crystal	symmetry	functional	result
trigonal NaSrZnSiC6	No. 164	r²SCAN	magnetic moment 0.00 μB per formula unit
triclinic TlCuCoCl5	No. 1	r²SCAN+U+rVV10	net moment per formula unit 0.00 μB
monoclinic Pd4Au3	No. 12	r²SCAN	total magnetic moment 0.00 μB/formula unit
hexagonal Na3Ag3NiO4	No. 186	r²SCAN	total spin moment 0.00 μB/formula unit